Compound	Symmetry	Case	Method	Remark	Result
Hf3TiO2	C2/m	-	DFT (r2SCAN)	-	average DOS within approximately ±0.4 eV of the Fermi level 0.376 states/eV per atom
La2H5	I41/amd	neutral O interstitial, 28-atom cell	mBEEF	doubtful: the average over energy may be far from the value at the Fermi level itself, and can even change the other way	average DOS within approximately ±0.4 eV of the Fermi level 0.136 states/eV per atom
ordered W0.75Mo0.25Ge0.5Si1.5	Pm	+1% uniaxial strain along [010]	DFT-PBEsol	-	average DOS within approximately ±0.4 eV of the Fermi level 0.159 states/eV per atom; strain energy per atom 1.781 meV atom⁻¹; σ (uniaxial, tension positive) 4.285 GPa
SrLa2InN	P4/mmm	neutral N vacancy, 30-atom cell	DFT (r2SCAN)	-	average DOS within approximately ±0.4 eV of the Fermi level 0.555 states/eV per atom
PdTe5	P2/m	-	HISS+SOC	-	average DOS within approximately ±0.4 eV of the Fermi level 0.285 states/eV per atom
K3WS4	I-43m	neutral K vacancy, 32-atom cell	hybrid DFT (HSE06)	-	average DOS within approximately ±0.4 eV of the Fermi level 0.472 states/eV per atom
VTe2	P-3m1	-	hybrid DFT (HSE06)	-	average DOS within approximately ±0.4 eV of the Fermi level 0.406 states/eV per atom; spin polarization around the Fermi energy 39.68 %; maximum site-projected spin moment 1.933 Bohr magnetons
WZrMo2S8	P-6m2	-	HSE06+D3(BJ)	-	average DOS within approximately ±0.4 eV of the Fermi level 0.106 states/eV per atom
Mg2Zr2Zn	I4/mmm	-	DFT (r2SCAN)	-	average DOS within approximately ±0.4 eV of the Fermi level 0.699 states/eV per atom; Voigt–Reuss–Hill shear modulus 35.15 GPa; modulus of elasticity (Hill average) 90.43 GPa; single-crystal elastic constant C11 103.8 GPa; single-crystal elastic constant C12 59.06 GPa; single-crystal elastic constant C13 55.93 GPa
Y5Si3	Fmmm	Ga substituting for Si (10-fold site), 1 in 12	OFR2	-	average DOS within approximately ±0.4 eV of the Fermi level 1.058 states/eV per atom
Ti2PdAl8	P4/mmm	-	SCAN	-	average DOS within approximately ±0.4 eV of the Fermi level 0.459 states/eV per atom
CuNi5Se8	F-43m	Sn_Ni (4-fold site), 20% Sn	r2SCAN+rVV10	-	average DOS within approximately ±0.4 eV of the Fermi level 0.592 states/eV per atom
Ir3PtAl4	P4/mmm	neutral Al vacancy (13-fold site), 32-atom cell	BEEF-vdW	-	average DOS within approximately ±0.4 eV of the Fermi level 0.267 states/eV per atom
ScCu5Ga6Si	P1	far pair	BLYP	-	average DOS within approximately ±0.4 eV of the Fermi level 0.276 states/eV per atom
Pd5Ag2Cu2Sn3	Imm2	+2.4% uniaxial strain along [001], other dimensions held	hybrid DFT (HSE06)	-	average DOS within approximately ±0.4 eV of the Fermi level 0.293 states/eV per atom
Ni2SnSb	P-6m2	neutral Va_Ni, 32-atom cell	optB86b-vdW	-	average DOS within approximately ±0.4 eV of the Fermi level 0.505 states/eV per atom
Nb5Ga2Sb	I4/mcm	neutral Nb_i, 32-atom cell	hybrid DFT (HSE06)	-	average DOS within approximately ±0.4 eV of the Fermi level 0.349 states/eV per atom
LiBa2PtO6	P4/mmm	P4/mmm order with 33% unlike pairs	MVS	-	average DOS within approximately ±0.4 eV of the Fermi level 0.912 states/eV per atom
Ca4La	R-3m	-	DFT (r2SCAN)	-	average DOS within approximately ±0.4 eV of the Fermi level 1.267 states/eV per atom
Heusler MnCo2Ge	-	Ir_Mn, 12.5% Ir	DFT-PBEsol	doubtful: the average over energy may be far from the value at the Fermi level itself, and can even change the other way	average DOS within approximately ±0.4 eV of the Fermi level 0.508 states/eV per atom; spin polarization around the Fermi energy 29.34 %
BaPtZn3	I4mm	neutral Va_Pt, 25-atom cell	vdW-DF2	-	average DOS within approximately ±0.4 eV of the Fermi level 0.522 states/eV per atom
ZrTi2N	Cmmm	neutral Va_Zr, 36-atom cell	hybrid DFT (HSE06)	-	average DOS within approximately ±0.4 eV of the Fermi level 0.447 states/eV per atom
CeNiZn	P-62m	neutral Ni-on-Ce antisite, 27-atom cell	DFT (r2SCAN)	-	average DOS within approximately ±0.4 eV of the Fermi level 2.023 states/eV per atom
C20H20F6O4PS12	P-1	at 1.5 GPa	rVV10	-	average DOS within approximately ±0.4 eV of the Fermi level 0.063 states/eV per atom